| formula | symmetry | case | functional | remark | result |
|---|---|---|---|---|---|
| SrAgP | P63/mmc | - | r²SCAN | - | vibrational free energy (50 K) 26 meV/atom; vibrational free energy (100 K) 21 meV/atom; vibrational free energy (200 K) -3 meV/atom; vibrational free energy (298 K) -37 meV/atom; vibrational free energy (600 K) -186 meV/atom; vibrational free energy (1000 K) -443 meV/atom |
| hexagonal CaNi2Sn | P63/mmc | - | r²SCAN | - | electrons per atom (filled shells, Ni 3d) 9.0; band centre from the Fermi level (filled shells, Ni 3d) -1.65 eV; electrons per atom (filled shells, Sn 5s) 1.5; band centre from the Fermi level (filled shells, Sn 5s) -8.22 eV; electrons per atom (filled shells, Sn 5p) 3.5; band centre from the Fermi level (filled shells, Sn 5p) -3.18 eV |
| orthorhombic SrCaPb (102) surface | Pnma | - | r²SCAN | - | surface energy 0.69 J/m² |
| tetragonal Bi2O2Se | I4/mmm | - | PBEsol | without LO-TO splitting | top optical phonon 434 cm⁻¹ |
| Cu(111)–ML BiOBr interface | - | - | r2SCAN+rVV10 | - | unrelaxed work of separation 0.412 J/m²; spacing 2.82 Å; work function of the contact 5.00 eV; change of vacuum level on adding the sheet -0.555 eV |
| tetragonal Ta8Sn | I4/mmm | - | HSE06 | - | computed band gap 0.00 eV |
| tetragonal Nb14MoZn | P4/mmm | - | r²SCAN | - | states at the Fermi level 1.07 per eV per atom |
| tetragonal Hf3Zn2 | P4/mmm | - | r²SCAN | - | computed band gap with spin-orbit coupling 0.00 eV |
| RbScGeS4 | P21/m | - | r2SCAN+rVV10 | - | energy of formation -1.34 eV per atom |
| Cs2ZnSiSe4 | Fddd | - | HSE06 | - | computed band gap 3.50 eV |
| orthorhombic CsTlF2 | Amm2 | - | PET-MAD-S 1.6 (machine-learned potential) | without LO-TO splitting | top optical phonon 254 cm⁻¹ |
| hexagonal YTlSSe | P-6m2 | uniaxial [0001] strain of -3.6%, laterally clamped | HSE06 | - | computed smallest direct gap 2.884 eV; energy relative to the unstrained cell 9.387 meV/atom; uniaxial stress, positive in tension -3.098 GPa |